Calculated properties

- InAlP2 (#122): r2SCAN meta-GGA vibrational contribution to the free energy at 50 K 47 meV atom⁻¹, vibrational contribution to the free energy at 100 K 45 meV atom⁻¹, vibrational contribution to the free energy at 200 K 31 meV atom⁻¹, vibrational contribution to the free energy at 298 K 9 meV atom⁻¹, vibrational contribution to the free energy at 600 K -100 meV atom⁻¹, vibrational contribution to the free energy at 1000 K -301 meV atom⁻¹
- CaAgP (#189): r2SCAN meta-GGA vibrational contribution to the free energy at 50 K 30 meV atom⁻¹, vibrational contribution to the free energy at 100 K 26 meV atom⁻¹, vibrational contribution to the free energy at 200 K 6 meV atom⁻¹, vibrational contribution to the free energy at 298 K -24 meV atom⁻¹, vibrational contribution to the free energy at 600 K -161 meV atom⁻¹, vibrational contribution to the free energy at 1000 K -401 meV atom⁻¹
- IrGe (#62): r2SCAN meta-GGA vibrational contribution to the free energy at 50 K 28 meV atom⁻¹, vibrational contribution to the free energy at 100 K 24 meV atom⁻¹, vibrational contribution to the free energy at 200 K 3 meV atom⁻¹, vibrational contribution to the free energy at 298 K -29 meV atom⁻¹, vibrational contribution to the free energy at 600 K -170 meV atom⁻¹, vibrational contribution to the free energy at 1000 K -417 meV atom⁻¹
- KAl(CO3)2 (#148): r2SCAN meta-GGA vibrational contribution to the free energy at 50 K 110 meV atom⁻¹, vibrational contribution to the free energy at 100 K 109 meV atom⁻¹, vibrational contribution to the free energy at 200 K 102 meV atom⁻¹, vibrational contribution to the free energy at 298 K 90 meV atom⁻¹, vibrational contribution to the free energy at 600 K 23 meV atom⁻¹, vibrational contribution to the free energy at 1000 K -114 meV atom⁻¹
- WGe2 (#139): r2SCAN meta-GGA vibrational contribution to the free energy at 50 K 32 meV atom⁻¹, vibrational contribution to the free energy at 100 K 30 meV atom⁻¹, vibrational contribution to the free energy at 200 K 13 meV atom⁻¹, vibrational contribution to the free energy at 298 K -14 meV atom⁻¹, vibrational contribution to the free energy at 600 K -140 meV atom⁻¹, vibrational contribution to the free energy at 1000 K -367 meV atom⁻¹
- Sr2ZnCoO2Se2 (#156): r2SCAN meta-GGA vibrational contribution to the free energy at 50 K 38 meV atom⁻¹, vibrational contribution to the free energy at 100 K 34 meV atom⁻¹, vibrational contribution to the free energy at 200 K 16 meV atom⁻¹, vibrational contribution to the free energy at 298 K -12 meV atom⁻¹, vibrational contribution to the free energy at 600 K -139 meV atom⁻¹, vibrational contribution to the free energy at 1000 K -366 meV atom⁻¹
- Hg3OCl4 (#198): r2SCAN meta-GGA vibrational contribution to the free energy at 50 K 27 meV atom⁻¹, vibrational contribution to the free energy at 100 K 19 meV atom⁻¹, vibrational contribution to the free energy at 200 K -10 meV atom⁻¹, vibrational contribution to the free energy at 298 K -49 meV atom⁻¹, vibrational contribution to the free energy at 600 K -213 meV atom⁻¹, vibrational contribution to the free energy at 1000 K -489 meV atom⁻¹
- KV(SO4)2 (#12): r²SCAN+U vibrational contribution to the free energy at 50 K 91 meV atom⁻¹, vibrational contribution to the free energy at 100 K 89 meV atom⁻¹, vibrational contribution to the free energy at 200 K 79 meV atom⁻¹, vibrational contribution to the free energy at 298 K 63 meV atom⁻¹, vibrational contribution to the free energy at 600 K -17 meV atom⁻¹, vibrational contribution to the free energy at 1000 K -175 meV atom⁻¹
- ZrGeTeSe3 (#36): r²SCAN+rVV10 vibrational contribution to the free energy at 50 K 27 meV atom⁻¹, vibrational contribution to the free energy at 100 K 22 meV atom⁻¹, vibrational contribution to the free energy at 200 K 0.0 meV atom⁻¹, vibrational contribution to the free energy at 298 K -33 meV atom⁻¹, vibrational contribution to the free energy at 600 K -177 meV atom⁻¹, vibrational contribution to the free energy at 1000 K -428 meV atom⁻¹
- MnH2C6O4S (#15): r²SCAN+rVV10 vibrational contribution to the free energy at 50 K 147 meV atom⁻¹, vibrational contribution to the free energy at 100 K 145 meV atom⁻¹, vibrational contribution to the free energy at 200 K 138 meV atom⁻¹, vibrational contribution to the free energy at 298 K 127 meV atom⁻¹, vibrational contribution to the free energy at 600 K 66 meV atom⁻¹, vibrational contribution to the free energy at 1000 K -58 meV atom⁻¹
- Rb2CuBr2Cl2 (Cmce): r²SCAN+rVV10 vibrational contribution to the free energy at 50 K 20 meV atom⁻¹, vibrational contribution to the free energy at 100 K 12 meV atom⁻¹, vibrational contribution to the free energy at 200 K -17 meV atom⁻¹, vibrational contribution to the free energy at 298 K -57 meV atom⁻¹, vibrational contribution to the free energy at 600 K -225 meV atom⁻¹, vibrational contribution to the free energy at 1000 K -509 meV atom⁻¹
- CoPt7 (#225): r2SCAN meta-GGA vibrational contribution to the free energy at 50 K 23 meV atom⁻¹, vibrational contribution to the free energy at 100 K 17 meV atom⁻¹, vibrational contribution to the free energy at 200 K -7 meV atom⁻¹, vibrational contribution to the free energy at 298 K -42 meV atom⁻¹, vibrational contribution to the free energy at 600 K -196 meV atom⁻¹, vibrational contribution to the free energy at 1000 K -459 meV atom⁻¹
- Cs2HgPdCl6 (#139): r²SCAN+rVV10 vibrational contribution to the free energy at 50 K 21 meV atom⁻¹, vibrational contribution to the free energy at 100 K 13 meV atom⁻¹, vibrational contribution to the free energy at 200 K -17 meV atom⁻¹, vibrational contribution to the free energy at 298 K -58 meV atom⁻¹, vibrational contribution to the free energy at 600 K -228 meV atom⁻¹, vibrational contribution to the free energy at 1000 K -512 meV atom⁻¹
- CsPbPO4 (#62): r2SCAN meta-GGA vibrational contribution to the free energy at 50 K 67 meV atom⁻¹, vibrational contribution to the free energy at 100 K 63 meV atom⁻¹, vibrational contribution to the free energy at 200 K 45 meV atom⁻¹, vibrational contribution to the free energy at 298 K 19 meV atom⁻¹, vibrational contribution to the free energy at 600 K -94 meV atom⁻¹, vibrational contribution to the free energy at 1000 K -299 meV atom⁻¹
- Rb2WBr6 (#12): r²SCAN+U+rVV10 vibrational contribution to the free energy at 50 K 16 meV atom⁻¹, vibrational contribution to the free energy at 100 K 6 meV atom⁻¹, vibrational contribution to the free energy at 200 K -28 meV atom⁻¹, vibrational contribution to the free energy at 298 K -74 meV atom⁻¹, vibrational contribution to the free energy at 600 K -258 meV atom⁻¹, vibrational contribution to the free energy at 1000 K -563 meV atom⁻¹
- Ir2O2F3 (#15): r2SCAN meta-GGA vibrational contribution to the free energy at 50 K 67 meV atom⁻¹, vibrational contribution to the free energy at 100 K 66 meV atom⁻¹, vibrational contribution to the free energy at 200 K 57 meV atom⁻¹, vibrational contribution to the free energy at 298 K 41 meV atom⁻¹, vibrational contribution to the free energy at 600 K -45 meV atom⁻¹, vibrational contribution to the free energy at 1000 K -213 meV atom⁻¹